First-principles data

Within HSE06@PBE, α-germanium monotelluride (-1.5% biaxial strain in the (0001) plane) is found to have a theoretical E<sub>g</sub> (direct) of 0.706 eV.

Within PET-MAD-S 1.6 (machine-learned potential), Ca<sub>2</sub>ZnN<sub>2</sub> (I4/mmm) (-0.8% biaxial strain in the (001) plane) is found to have an average κ<sub>L</sub> at 300 K of 11.36 W m-1 K-1, a κ<sub>L</sub> (⊥ c, 300 K) of 11.57 W m-1 K-1, a lattice thermal conductivity κ<sub>L</sub> along c at 300 K of 10.94 W m-1 K-1 and an isotopically pure lattice thermal conductivity κ<sub>pure</sub> at 300 K, averaged over x, y and z of 11.99 W m-1 K-1.

NaMgH<sub>2</sub> (P4/mmm) was studied in r2SCAN, where its ρ<sub>calc</sub> equals 1.48 g/cm3, its E<sub>hull</sub> (compound itself excluded from the hull) equals 139 meV atom⁻¹ and its cohesive energy per atom equals 1.98 eV atom⁻¹.

Within r2SCAN, scheelite-type potassium perruthenate is found to have a formation energy per atom of -1.2 eV atom⁻¹.

SnGe<sub>2</sub>O<sub>6</sub> (C2) (-2% biaxial strain in the (010) plane) was studied in LDA (remark: doubtful: it relaxed to a cell whose proportions differ from the given one's by over 8%), where its direction-averaged hole mass m<sub>h</sub> (harmonic mean) equals 1.944 m_0, its total energy per atom referenced to zero strain equals 2.892 meV atom⁻¹ and its avg. in-plane stress (+ = tension) equals -1.790 GPa.

NaLaCo<sub>2</sub>O<sub>6</sub> (I222) was studied in r2SCAN, where its ρ<sub>calc</sub> equals 5.89 g/cm3, its E<sub>hull</sub> (compound itself excluded from the hull) equals 139 meV atom⁻¹, its cohesive energy per atom equals 4.97 eV atom⁻¹ and its electronic density of states at the Fermi level N(E<sub>F</sub>) equals 0.25 per eV per atom.

Within r2SCAN, PaNiAsN (P4/nmm) is found to have a volume of 15 Å³ per atom.

Rb<sub>2</sub>CoPdCl<sub>6</sub> (P4/mmm) was studied in r2SCAN+U+rVV10, where its formation energy per atom equals -1.4 eV atom⁻¹.